Computed values

crystal; space group; functional; g(E_F) [per eV per atom]
Ba-Cu-Ga compound BaCu₂Ga₃; P6/mmm, hexagonal; r2SCAN meta-GGA; 0.32
yttrium silver sulfide Y₂AgS; Cmcm, orthorhombic; r2SCAN meta-GGA; 0.50